First-principles data

## Ni<sub>2</sub>Cr (space group Cmcm)
r2SCAN results
formation energy from the elements: 0.04 eV/atom

## AgF (space group I4/mmm)
r2SCAN results
formation energy from the elements: -1.10 eV/atom
experimental value: AgF (Fm-3m): formation enthalpy -204.6 kJ/mol (298 K)

## Fe5P6TeO24 (space group P1)
r2SCAN+U results
formation energy from the elements: -2.08 eV/atom

## Sb<sub>4</sub>Te<sub>2</sub>S (space group R-3m)
r2SCAN+rVV10 results
formation energy from the elements: -0.12 eV/atom